## rhombohedral LiFeHfSnO6 [R3, No. 146]
PET-OMat-S (machine-learned potential) results
remark: not the ground state
unit cell volume (hexagonal axes, 30 atoms): 346.9 Å³

## monoclinic Hf2Ti3Ni9In5 [C2, No. 5]
r2SCAN meta-GGA results
unit cell volume: 570.4 Å³
number of atoms in the cell: 38

## rhombohedral Ba4CaSe5 [R-3m, No. 166]
HSE06 hybrid DFT results
unit cell volume (hexagonal axes): 1030 Å³
number of formula units Z: 3

## orthorhombic InAl2GaP4 [Pmm2, No. 25]
GFN1-xTB (tight binding) results
unit cell volume: 181.6 Å³
number of formula units Z: 1
volume per atom: 22.70 Å³

## ZnCd3As8 [P-3m1]
MACE-MPA-0 (machine-learned potential) results
unit cell volume: 269.1 Å³
number of atoms in the cell: 12

## rhombohedral Sr3Ag2Te2 [R-3m, No. 166]
r2SCAN meta-GGA results
unit cell volume (hexagonal axes, 42 atoms): 1389 Å³
volume per atom: 33.08 Å³

## In2AlAs3 [P3m1]
DFT (PBEsol) results
unit cell volume: 158.1 Å³
number of formula units Z: 1
volume per atom: 26.35 Å³

## orthorhombic In2BiPO8 [Immm, No. 71]
r2SCAN+rVV10 results
unit cell volume (24 atoms): 276.3 Å³
volume per atom: 11.51 Å³

## Ne [P63/mmc]
DFT-LDA results
unit cell volume (2 atoms): 28.67 Å³

## tetragonal SnGe2S3 [P4/mmm, No. 123]
DFT (PBEsol) results
unit cell volume (Z = 2): 248.1 Å³
volume per atom: 20.68 Å³

## Pb2HfTiO6 [P4/mmm]
revPBE results
unit cell volume: 137.0 Å³
number of atoms in the cell: 10

## Ba2HfBiO6 [R-3]
rMS-RPBEl results
unit cell volume (hexagonal axes): 478.8 Å³
number of atoms in the cell: 30